r2SCAN and HSE06 predicts that BaRuSbO6 (space group P312) has a maximum longitudinal piezoelectric modulus e of 0.37 C/m², a largest longitudinal piezoelectric charge coefficient of 4.3 pC/N, a maximum shear piezoelectric charge constant of 9.1 pC/N, a magnitude of the hydrostatic piezoelectric strain constant of 0.0 pC/N, a largest longitudinal piezoelectric voltage constant of 33.0 mV m/N and a highest thickness coupling coefficient k_t² of 0.5 %.
r2SCAN predicts that Nb2Fe3Zn (space group P63/mmc) has a formation energy of -0.06 eV/atom.
r2SCAN + spin-orbit coupling gives Y2ZnPtO6 (space group P21/c) a valence-band spin splitting Δv of 0.00 meV, a valence-band spin-splitting constant of 0.00 eV Å, a SOC-induced conduction-band spin splitting of 0.00 meV and a conduction band spin splitting parameter αc of 0.00 eV Å.
r2SCAN+rVV10 predicts that La2Sb (space group I4/mmm) has a zz component of the Sb electric-field-gradient tensor in its principal axis system of 1.11 ×10²¹ V/m², an electric field gradient asymmetry η at the antimony nucleus of 0.00, a magnitude of the Sb quadrupole coupling constant of 14.6 MHz and a position of the highest-frequency peak in the antimony NQR spectrum of 4.38 MHz.
r2SCAN+rVV10 predicts that the (100) surface of Sr3LaP3 (space group P213) (ending in half a plane of P over SrLa) has a surface energy σ of 1.03 J m⁻².
HSE06 gives ordered Mg0.5Zn0.5S (space group P3m1) (1 + 1 superlattice) a θD from elastic constants of 351.5 K.
HSE06 predicts that an O-on-N antisite next to an Al-for-Si substitution in disilicon dinitride oxide (Si2N2O) (space group Cmc21) has an association energy (Fermi level at the valence band maximum, energy cost of separating the pair) of 0.77 eV, an association energy (Fermi level in the middle of the gap, energy cost of separating the pair) of 1.55 eV and an association energy (neutral defects, energy cost of separating the pair) of 5.44 eV.
r2SCAN gives Rb2TiO3 (space group Cmce) a highest phonon frequency ω_max of 860 cm⁻¹, a highest zone-center longitudinal optical phonon frequency of 860 cm⁻¹, a ⟨ωph⟩ of 274 cm⁻¹, a Debye temperature ΘD based on the mean phonon frequency ⟨ω⟩ of 526 K, a maximum phonon gap width Δω_max of 187 cm⁻¹ and an E_ZPE of 51.0 meV atom⁻¹.
r2SCAN+rVV10 predicts that SrYAgTe3 (space group P21/m) has a calculated smallest direct gap of 0.94 eV and a calculated band gap including spin-orbit coupling of 0.71 eV.
r2SCAN gives Mn2Al3Si2 (space group Cm) a ⟨V_Bader⟩(Mn) of 15.5 Å³, a ⟨V_Bader⟩(Al) of 11.2 Å³ and a ⟨V_Bader⟩(Si) of 13.8 Å³.
r2SCAN gives K3CrH6 (space group Fm-3m) a magnetization M of 0.30 Bohr magnetons per atom.
r2SCAN+rVV10 predicts that K3NdAs2S8 (space group C2/c) has a zz component of the As electric-field-gradient tensor in its principal axis system of -4.31 ×10²¹ V/m², an electric field gradient asymmetry η at the arsenic nucleus of 0.21, a magnitude of the As quadrupole coupling constant of 32.4 MHz and a position of the highest-frequency peak in the arsenic NQR spectrum of 16.3 MHz.